According to r2SCAN meta-GGA, CdMn4Fe3O12 (Im-3) has a cell volume (40 atoms) of 389.2 Å³ and a volume per atom of 9.730 Å³. According to r2SCAN meta-GGA, Sc4V23FeGe24 (C2, No. 5) has a cell volume (Z = 2) of 1562 Å³. According to DFT (PBE), Pd3PtGe4 (Pm, No. 6) has a cell volume of 133.6 Å³, a number of formula units Z of 1 and a volume per atom of 16.70 Å³. According to DFT-LDA, Ga3AlB2N6 (Cm, No. 8) has a cell volume of 218.8 Å³ and a number of formula units Z of 2. At the r2SCAN meta-GGA level, Pb2GeSe4 (P21/m, No. 11) shows a cell volume (Z = 2) of 400.7 Å³ and a volume per atom of 28.62 Å³. According to r2SCAN meta-GGA, GaAl4PSb4 (R3m, No. 160) has a cell volume (hexagonal axes) of 824.7 Å³ and a number of atoms in the cell of 30. According to PBE+D3(BJ), In2Ga2Se3Te (Cm) has a cell volume (16 atoms) of 451.1 Å³ and a volume per atom of 28.20 Å³. At the HSE06 hybrid DFT level, PbBi2HfO6 (R3, No. 146) shows a cell volume (hexagonal axes) of 476.9 Å³ and a number of atoms in the cell of 30. At the MACE-MPA-0 (machine-learned potential) level, Pt2Ag3 (I4/mmm, No. 139) shows a cell volume of 168.2 Å³ and a number of formula units Z of 2. According to MACE-MPA-0 (machine-learned potential), LiBS2 (R3m, No. 160) has a cell volume (hexagonal axes) of 180.9 Å³ and a number of formula units Z of 3. According to AM05, Cd4GeSiO8 (P3m1, No. 156) has a cell volume of 191.9 Å³ and a number of formula units Z of 1. According to r2SCAN meta-GGA, AgMoO2(AsO4) (P212121, No. 19) has a cell volume of 492.8 Å³ and a number of formula units Z of 4. According to SevenNet-l3i5 (machine-learned potential), SrO2 (Cmcm, No. 63) has a cell volume (12 atoms) of 211.6 Å³ and a volume per atom of 17.64 Å³. According to MACE-MPA-0 (machine-learned potential), WC-type RuB has a cell volume (2 atoms) of 20.44 Å³. At the r²SCAN+rVV10 level, CsHgTaCl6 (P312, No. 149) shows a cell volume (Z = 1) of 325.3 Å³ and a volume per atom of 36.14 Å³. At the r2SCAN meta-GGA level, Ti4Ta2Ge3C3 (C2/c) shows a cell volume (48 atoms) of 649.0 Å³. According to MS0, KNaCdSnS4 (I-4) has a cell volume (Z = 2) of 435.8 Å³ and a volume per atom of 27.24 Å³. At the r2SCAN meta-GGA level, Ir2Zn2Al (I4/mmm, No. 139) shows a cell volume (10 atoms) of 134.6 Å³. According to vdW-DF-cx, InBNSb (P-6m2, No. 187) has a cell volume (Z = 1) of 78.21 Å³ and a volume per atom of 19.55 Å³. According to r²SCAN+rVV10, LiEuCl3 (R3c) has a cell volume (hexagonal axes, Z = 6) of 703.2 Å³ and a volume per atom of 23.44 Å³. According to r2SCAN meta-GGA, BeHgZnTe3 (Imm2, No. 44) has a cell volume (12 atoms) of 343.1 Å³. At the HISS+SOC level, Sc3PtGa5 (P-62m, No. 189) shows a cell volume (9 atoms) of 155.5 Å³ and a volume per atom of 17.27 Å³. According to PET-OMat-S (machine-learned potential), SrCaTi2O6 (P4/mmm, No. 123) has a cell volume of 120.1 Å³, a number of formula units Z of 1 and a volume per atom of 12.01 Å³. According to PET-MAD-S 1.6+D3(BJ) (machine-learned potential), HBr phase III (Cmc21) has a cell volume (Z = 4) of 179.5 Å³.